{"compound": "TaMo7W", "space_group": "Imm2", "method": "SevenNet-0 (machine-learned potential)", "cell volume V [Å³]": 292.4, "number of atoms in the cell": 18}
{"compound": "ordered CuMgAs0.25P0.75", "space_group": "No. 215", "method": "MACE-MPA-0 (machine-learned potential)", "cell volume [Å³]": 200.6, "number of atoms in the cell": 12, "volume per atom [Å³]": 16.72}
{"compound": "K2AgBr4", "space_group": "P4/mmm", "method": "r²SCAN+rVV10", "cell volume [Å³]": 230.1, "number of formula units Z": 1, "volume per atom [Å³]": 32.87}
{"compound": "Pt5Nb2Ta2", "space_group": "No. 71", "method": "PET-OMat-S (machine-learned potential)", "unit cell volume (Z = 2) [Å³]": 298.7, "volume per atom [Å³]": 16.60}
{"compound": "InBN2", "space_group": "C2/m", "method": "r²SCAN+rVV10", "cell volume V (16 atoms) [Å³]": 175.0}
{"compound": "Nb8Te3Se", "space_group": "No. 107", "method": "r²SCAN+D3(BJ)-ATM", "unit cell volume [Å³]": 509.0, "number of formula units Z": 2}
{"compound": "W2HfO8", "space_group": "No. 12", "method": "r²SCAN+rVV10", "unit cell volume (22 atoms) [Å³]": 312.2, "volume per atom [Å³]": 14.19}
{"compound": "Cr4Sr3P4", "space_group": "No. 139", "method": "r²SCAN+rVV10", "cell volume (22 atoms) [Å³]": 477.2, "volume per atom [Å³]": 21.69}
{"compound": "IrCaNaH6", "space_group": "No. 131", "method": "LDA", "conventional cell volume [Å³]": 174.1, "number of atoms in the cell": 18}
{"compound": "Cu2HgSiSe2S2", "space_group": "C2", "method": "r2SCAN", "volume of the unit cell (Z = 2) [Å³]": 331.7}
{"compound": "MoSr2H2", "space_group": "No. 69", "method": "PBEsol", "unit cell volume [Å³]": 423.5, "number of atoms in the cell": 20}
{"compound": "ordered Sb2Te1.5Se1.5", "space_group": "No. 8", "method": "r2SCAN", "volume of the conventional unit cell [Å³]": 627.8, "number of atoms in the cell": 20}